Computed values

- rock-salt LiH: r2SCAN volume of the conventional unit cell 64.32 Å³, number of atoms in the cell 8
- YSn2N3 in P-3m1: r2SCAN+SOC volume of the conventional unit cell (Z = 1) 86.44 Å³
- Cd7Zn24GaPTe31 in R3m: HSEsol volume of the conventional unit cell (hexagonal axes) 5551 Å³, number of atoms in the cell 192
- GdCuOSe in P4/nmm: PBEsol volume of the conventional unit cell 128.7 Å³, number of atoms in the cell 8
- Cu5Sb in C2/m: PBEsol volume of the conventional unit cell (Z = 2) 158.1 Å³
- KFeSe2 in P21/c: r2SCAN volume of the conventional unit cell 454.9 Å³, number of atoms in the cell 16
- InYTe2 in Cm: N12-SX volume of the conventional unit cell 276.4 Å³, number of formula units Z 2
- LaPd2Sn2 in C2/m: HSEsol volume of the conventional unit cell 223.5 Å³, number of atoms in the cell 10, volume per atom 22.35 Å³